Calculated properties

When VFeCoPt [Pmmm] is calculated with DFT (LDA) (remark: doubtful: it includes the strain energy of another functional's geometry), the E$_f$ is -0.34 eV atom⁻¹.
When Zr$_2$AlSi$_2$ [Immm] is calculated with DFT-r2SCAN, the E$_f$ is -0.79 eV atom⁻¹.
When C10H8I2N2O2Pb [C2/c] is calculated with r2SCAN+rVV10, the second-order elastic constant C$_{44}$ is 2.7 GPa, the second-order elastic constant C$_{55}$ is 8.6 GPa, the second-order elastic constant C$_{66}$ is 4.1 GPa, the second-order elastic constant C$_{15}$ is 0.5 GPa, the second-order elastic constant C$_{25}$ is -5.1 GPa and the second-order elastic constant C$_{35}$ is 1.7 GPa.
When LaNiRhSnSb [P4/nmm] is calculated with DFT-r2SCAN, the number of 5s electrons per antimony atom in filled states is 1.6, the occupied Sb 5s band centre relative to E$_F$ is -10.00 eV, the number of 5p electrons per antimony atom in filled states is 3.4 and the occupied Sb 5p band centre relative to E$_F$ is -3.91 eV.
When AgMg$_2$SnSe$_4$ [I$\bar{4}$2m] is calculated with r2SCAN+rVV10, the DOS at the Fermi level (SOC included) is 0.31 per eV per atom.
When K$_6$O$_2$S [C2/m] is calculated with DFT-HSE06, the calculated smallest valence-to-conduction band separation at the same k-point is 1.79 eV and the calculated fundamental gap including spin–orbit effects is 1.79 eV.
We ran DD-RSH-CAM on Li2GeSe3 [Imm2] (-1% biaxial strain in the (001) plane) and found that its calculated VBM–CBM gap is 2.18 eV.
We ran r2SCAN+rVV10 on AgScTe$_3$ [Pnma] (NSP calculation) and found that its volume is 29.5 Å3/atom.